First-principles data

[DFT-PBEsol] ZrAl (P4/mmm): volume per atom = 18.8 Å3/atom
[DFT-r2SCAN] Ba3Mn2O8 (R-3m): negative of the reaction energy for CO₂ uptake = 1.29 eV per molecule, first-step CO₂ uptake by mass = 6.8 %
[DFT-r2SCAN] Ba₂Pd (I4/mmm): density ρ = 5.23 g/cm3, energy above the convex hull of competing phases = 70 meV atom⁻¹, E_coh = 3.11 eV per atom, D(EF) = 0.85 per eV per atom
[DFT-r2SCAN] LuPt (Pnma): density ρ = 14.85 g/cm3, energy above the convex hull of competing phases = -84 meV atom⁻¹, E_coh = 6.39 eV per atom, D(EF) = 0.52 per eV per atom
[DFT-HSE06] RbTe₂Y (P3̄m1): calculated band-gap energy = 2.06 eV
[DFT-PBE] TbPtSn (P-62m): volume per atom = 22.1 Å3/atom
[DFT-PBE] NbWMo (I4mm): volume per atom = 16.5 Å3/atom
[DFT-PBEsol] TiTa (Cmmm), -2.4% uniaxial strain along [100]: lowest zone-centre optic mode frequency (negative when imaginary) = 31.24 cm^-1
[the Wannier-Mott model (on r2SCAN's masses and permittivity)] ISbTe (Pnma): Wannier exciton Bohr radius aX = 34.2 Å, Wannier–Mott exciton Rydberg energy Ry* = 0.017 eV
[DFT-r2SCAN] BNi₄U (P6/mmm): volume per atom = 12.2 Å3/atom
[MEAM (force field)] Cu₃Pt (Pm3̄m), biaxial ε∥ = -0.75%, (111) plane: volume per atom = 12.6 Å3/atom
[DFT-PBEsol] HgMgS₂ (P4̄m2) (remark: doubtful): ⟨ε∞⟩ = 6.443, average lattice thermal conductivity at 300 K = 2.756 W m-1 K-1, lattice thermal conductivity perpendicular to the c axis at 300 K = 3.296 W m-1 K-1, c-axis lattice thermal conductivity at 300 K = 1.676 W m-1 K-1, mean κ_lat of the monoisotopic crystal at T = 300 K = 2.789 W m-1 K-1, polarization-averaged long-wavelength refractive index = 2.538
[r2SCAN+rVV10] Pt2IrTe4 (R-3m): volume per atom = 23.4 Å3/atom
[DFT-r2SCAN] O₆Pt₃Zn (Cmmm): volume per atom = 11.2 Å3/atom
[DFT-PBEsol] orthorhombic PtSi (Pnma): near-Fermi-level density of states (DOS, window half-width ≈ 0.2 eV) = 0.223 states/eV per atom, Voigt–Reuss–Hill shear modulus = 78.05 GPa, Hill-averaged Young's modulus = 206.9 GPa, isotropic Poisson ratio (VRH) = 0.325, vL (polycrystal) = 4.922 km s⁻¹, polycrystalline shear wave velocity = 2.505 km s⁻¹
[DFT-PBEsol] Hf₂O₈SiW (I4̄m2): volume per atom = 11.6 Å3/atom